DFT results

Within r2SCAN meta-GGA, Hf5AlPb2 in I4/mcm is found to have a main component Vzz of the EFG tensor at Al of 1.40 ×10²¹ V/m², a ηQ(Al) of 0.00, a magnitude of CQ(Al) of 4.96 MHz, a highest Al NQR frequency of 1.49 MHz, a main component Vzz of the EFG tensor at Pb of 29.4 ×10²¹ V/m² and a ηQ(Pb) of 0.89. Within r2SCAN meta-GGA, Ca₂Ni₃B₆ in Cmmm is found to have a main component Vzz of the EFG tensor at Ca of 1.60 ×10²¹ V/m², a ηQ(Ca) of 0.55, a magnitude of CQ(Ca) of 1.58 MHz and a highest Ca NQR frequency of 0.327 MHz. Pd₉CuGa₂ in P4/mmm was studied in r2SCAN meta-GGA, where its main component Vzz of the EFG tensor at Cu equals 0.67 ×10²¹ V/m², its ηQ(Cu) equals 0.00, its magnitude of CQ(Cu) equals 3.58 MHz, its highest Cu NQR frequency equals 1.79 MHz, its main component Vzz of the EFG tensor at Ga equals -0.42 ×10²¹ V/m² and its ηQ(Ga) equals 0.00. Zn₄SeS₃ in R3m was studied in r2SCAN meta-GGA, where its main component Vzz of the EFG tensor at Se equals 4.33 ×10²¹ V/m² and its ηQ(Se) equals 0.00. Within r2SCAN+rVV10, RbBa₄P₃O in I4/mcm is found to have a main component Vzz of the EFG tensor at Rb of 5.37 ×10²¹ V/m², a ηQ(Rb) of 0.00, a magnitude of CQ(Rb) of 17.3 MHz, a highest Rb NQR frequency of 8.67 MHz, a main component Vzz of the EFG tensor at Ba of -6.82 ×10²¹ V/m² and a ηQ(Ba) of 0.98. Within r2SCAN meta-GGA, BaCaZn17 in R3m is found to have a main component Vzz of the EFG tensor at Ca of -0.12 ×10²¹ V/m², a ηQ(Ca) of 0.00, a magnitude of CQ(Ca) of 0.118 MHz and a highest Ca NQR frequency of 0.025 MHz. Ba2ZnF6 in P21/c was studied in r2SCAN meta-GGA, where its main component Vzz of the EFG tensor at Ba equals -5.64 ×10²¹ V/m², its ηQ(Ba) equals 0.68, its magnitude of CQ(Ba) equals 32.2 MHz, its highest Ba NQR frequency equals 17.3 MHz, its main component Vzz of the EFG tensor at Zn equals 2.84 ×10²¹ V/m² and its ηQ(Zn) equals 0.53. Within r2SCAN+U, FrBa2Ni2F9 in R3m is found to have a main component Vzz of the EFG tensor at Fr of 13.3 ×10²¹ V/m² and a ηQ(Fr) of 0.00. Within r2SCAN+U, GaNpSn₂Br₈ in P2/m is found to have a main component Vzz of the EFG tensor at Ga of 1.41 ×10²¹ V/m², a ηQ(Ga) of 0.71, a magnitude of CQ(Ga) of 5.82 MHz, a highest Ga NQR frequency of 3.15 MHz, a main component Vzz of the EFG tensor at Sn of -3.80 ×10²¹ V/m² and a ηQ(Sn) of 0.24. Within r2SCAN meta-GGA, Nb₂NiPd₉ in P4/mmm is found to have a main component Vzz of the EFG tensor at Nb of -0.31 ×10²¹ V/m², a ηQ(Nb) of 0.05, a magnitude of CQ(Nb) of 2.38 MHz, a highest Nb NQR frequency of 0.397 MHz, a main component Vzz of the EFG tensor at Ni of -9.20 ×10²¹ V/m² and a ηQ(Ni) of 0.01. Within r2SCAN meta-GGA, Pt₆Cu₅In in P2/m is found to have a main component Vzz of the EFG tensor at In of -5.49 ×10²¹ V/m², a ηQ(In) of 0.12, a magnitude of CQ(In) of 102 MHz and a highest In NQR frequency of 17.1 MHz. MnPt₅Ag₂ in I4/mmm was studied in r2SCAN meta-GGA, where its main component Vzz of the EFG tensor at Mn equals -0.88 ×10²¹ V/m², its ηQ(Mn) equals 0.00, its magnitude of CQ(Mn) equals 7.01 MHz, its highest Mn NQR frequency equals 2.10 MHz, its main component Vzz of the EFG tensor at Ag equals -2.32 ×10²¹ V/m² and its ηQ(Ag) equals 0.00. Within r2SCAN+U+rVV10, KPbCoCl₅ in C2/c is found to have a main component Vzz of the EFG tensor at Co of 1.63 ×10²¹ V/m², a ηQ(Co) of 0.65, a magnitude of CQ(Co) of 16.6 MHz and a highest Co NQR frequency of 3.40 MHz. CoRuZnGa in I4̄m2 was studied in r2SCAN meta-GGA, where its main component Vzz of the EFG tensor at Ga equals -2.35 ×10²¹ V/m², its ηQ(Ga) equals 0.00, its magnitude of CQ(Ga) equals 9.73 MHz and its highest Ga NQR frequency equals 4.87 MHz. ScHf4Zr4 in I4/mmm was studied in r2SCAN meta-GGA, where its main component Vzz of the EFG tensor at Sc equals 1.05 ×10²¹ V/m², its ηQ(Sc) equals 0.00, its magnitude of CQ(Sc) equals 5.60 MHz, its highest Sc NQR frequency equals 1.20 MHz, its main component Vzz of the EFG tensor at Hf equals 0.29 ×10²¹ V/m² and its ηQ(Hf) equals 0.83. C₁₆H₂₀FeLiN in P1̄ was studied in r2SCAN+rVV10, where its main component Vzz of the EFG tensor at Li equals 0.32 ×10²¹ V/m², its ηQ(Li) equals 0.45, its magnitude of CQ(Li) equals 0.306 MHz, its highest Li NQR frequency equals 0.158 MHz, its main component Vzz of the EFG tensor at Fe equals 11.1 ×10²¹ V/m² and its ηQ(Fe) equals 0.25. Within r2SCAN+rVV10, La₃AuGeSe₇ in P6₃ is found to have a main component Vzz of the EFG tensor at La of -6.66 ×10²¹ V/m², a ηQ(La) of 0.84, a magnitude of CQ(La) of 33.1 MHz, a highest La NQR frequency of 6.57 MHz, a main component Vzz of the EFG tensor at Ge of -1.85 ×10²¹ V/m² and a ηQ(Ge) of 0.00. Rh₂AuSn₂ in P4/mbm was studied in r2SCAN meta-GGA, where its main component Vzz of the EFG tensor at Rh equals 2.80 ×10²¹ V/m², its main component Vzz of the EFG tensor at Sn equals -16.8 ×10²¹ V/m² and its ηQ(Sn) equals 0.58. Sr₂GeBr₆ in P2₁/c was studied in r2SCAN+rVV10, where its main component Vzz of the EFG tensor at Sr equals -3.21 ×10²¹ V/m², its ηQ(Sr) equals 0.38, its magnitude of CQ(Sr) equals 23.7 MHz, its highest Sr NQR frequency equals 3.90 MHz, its main component Vzz of the EFG tensor at Ge equals 1.95 ×10²¹ V/m² and its ηQ(Ge) equals 0.90. CsNaCeCl₆ in P3̄1c was studied in r2SCAN+rVV10, where its main component Vzz of the EFG tensor at Cs equals -2.99 ×10²¹ V/m², its ηQ(Cs) equals 0.00, its magnitude of CQ(Cs) equals 0.248 MHz, its highest Cs NQR frequency equals 0.053 MHz, its main component Vzz of the EFG tensor at Na equals 0.052 ×10²¹ V/m² and its ηQ(Na) equals 0.00. ZnFeSnO4 in P4122 was studied in r2SCAN+U, where its main component Vzz of the EFG tensor at Sn equals -3.58 ×10²¹ V/m² and its ηQ(Sn) equals 0.65. SrYAgTe₂Se in Cmcm was studied in r2SCAN+rVV10, where its main component Vzz of the EFG tensor at Ag equals 0.82 ×10²¹ V/m², its ηQ(Ag) equals 0.97, its main component Vzz of the EFG tensor at Sr equals -1.32 ×10²¹ V/m², its ηQ(Sr) equals 0.21, its magnitude of CQ(Sr) equals 9.75 MHz and its highest Sr NQR frequency equals 1.62 MHz. Within r2SCAN+U, CsAgNiF₅ in Imma is found to have a main component Vzz of the EFG tensor at Cs of 11.4 ×10²¹ V/m², a ηQ(Cs) of 0.16, a magnitude of CQ(Cs) of 0.948 MHz, a highest Cs NQR frequency of 0.203 MHz, a main component Vzz of the EFG tensor at Ag of 3.46 ×10²¹ V/m² and a ηQ(Ag) of 0.21. Li₅InSe₄ in Pmmn was studied in r2SCAN meta-GGA, where its main component Vzz of the EFG tensor at In equals -4.26 ×10²¹ V/m², its ηQ(In) equals 0.32, its magnitude of CQ(In) equals 79.6 MHz and its highest In NQR frequency equals 13.2 MHz. Within r2SCAN+rVV10, Sn₄SeS₅ in C2/m is found to have a main component Vzz of the EFG tensor at Se of -15.3 ×10²¹ V/m² and a ηQ(Se) of 0.33. Tl₂Ni(SeO₄)₂·6H₂O in P2₁/c was studied in r2SCAN+U, where its main component Vzz of the EFG tensor at Tl equals -3.81 ×10²¹ V/m², its ηQ(Tl) equals 0.80, its main component Vzz of the EFG tensor at Ni equals -2.53 ×10²¹ V/m², its ηQ(Ni) equals 0.30, its magnitude of CQ(Ni) equals 9.89 MHz and its highest Ni NQR frequency equals 5.02 MHz. Cs₂TlBr₃ in C2/m was studied in r2SCAN+rVV10, where its main component Vzz of the EFG tensor at Tl equals 1.18 ×10²¹ V/m² and its ηQ(Tl) equals 0.39. Within r2SCAN meta-GGA, Ir₃Te₄Se₂ in C2/m is found to have a main component Vzz of the EFG tensor at Se of 15.5 ×10²¹ V/m² and a ηQ(Se) of 0.90. Within r2SCAN+rVV10, Pb(SeH)I in P6₃mc is found to have a main component Vzz of the EFG tensor at Se of 29.0 ×10²¹ V/m², a ηQ(Se) of 0.00, a main component Vzz of the EFG tensor at I of -0.92 ×10²¹ V/m², a ηQ(I) of 0.00, a magnitude of CQ(I) of 15.3 MHz and a highest I NQR frequency of 4.59 MHz. Within r2SCAN meta-GGA, Zr₃Ir₂CuZnGa₂ in Amm2 is found to have a main component Vzz of the EFG tensor at Cu of 3.64 ×10²¹ V/m², a ηQ(Cu) of 0.35, a magnitude of CQ(Cu) of 19.4 MHz, a highest Cu NQR frequency of 9.87 MHz, a main component Vzz of the EFG tensor at Zn of -3.05 ×10²¹ V/m² and a ηQ(Zn) of 0.78. La6N2Se3S in C2/m was studied in r2SCAN meta-GGA, where its main component Vzz of the EFG tensor at N equals 0.23 ×10²¹ V/m², its ηQ(N) equals 0.60, its magnitude of CQ(N) equals 0.112 MHz, its highest N NQR frequency equals 0.101 MHz, its main component Vzz of the EFG tensor at S equals -0.35 ×10²¹ V/m² and its ηQ(S) equals 0.54. Within r2SCAN+U, Ca₃CoIrO₆ in C2/c is found to have a main component Vzz of the EFG tensor at Co of -4.00 ×10²¹ V/m², a ηQ(Co) of 0.13, a magnitude of CQ(Co) of 40.7 MHz and a highest Co NQR frequency of 8.70 MHz.